First-principles data

Q: What does PBEsol give for tetragonal La2AlNiO6 (P4/mmm) (remark: doubtful)?
A: The net moment is 0.19 μB/formula unit.

Task: estimate the r2SCAN result for ScZr3N5 (C2/m).
Answer: magnetic moment 0.00 μB per formula unit

Q: What does r²SCAN+U+rVV10 give for monoclinic MnSnI4 (P2/c)?
A: The net magnetic moment is 0.00 μB per formula unit.

Q: What does r2SCAN give for trigonal TlAl2S3 (P-3m1)?
A: The total spin moment is 0.00 μB per formula unit.

Task: estimate the r2SCAN result for tetragonal ThRhP (I41md).
Answer: total spin moment 0.00 μB/formula unit

Q: What does PBEsol give for orthorhombic nickel(II) chromate (Cmcm) (remark: other calculations of this phase find no net moment)?
A: The magnetic moment per formula unit is 2.00 μB.

Task: estimate the r2SCAN result for orthorhombic aluminium chromate (Pbcn).
Answer: net magnetic moment 0.00 μB per formula unit

Q: What does r2SCAN give for rhombohedral LaGd15Bi16O48 (R3) (remark: the magnetic order is undecided)?
A: The magnetic moment is 7.00 μB per formula unit.

Q: What does r2SCAN give for monoclinic Zr5Co4Ni (C2/m)?
A: The net magnetic moment is 0.00 μB/formula unit.

Task: estimate the PBE result for hexagonal Mn2Be3Si (P63/mmc).
Answer: net magnetic moment 3.50 μB/formula unit

Q: What does r2SCAN give for orthorhombic BaCaZn2Ga2O7 (Pna21)?
A: The M_tot per f.u. is 0.00 μB.

Q: What does r2SCAN give for Ba8BiRh7F40 (P-1)?
A: The magnetic moment per formula unit is 0.00 μB.